PET-OMat-S (machine-learned potential) gives GeHf2O8W (P2, #3) a unit cell volume of 171.1 Å³ and a number of atoms in the cell of 12.